DFT results

Cu-Ag compound Cu₃Ag₄ [I4/mmm], (110) slab by the study of adsorption in HSE06+D4 (starting from r2SCAN's structures) => O* adsorption energy ΔE_ads (hybrid DFT, HSE06+D4) 1.12 eV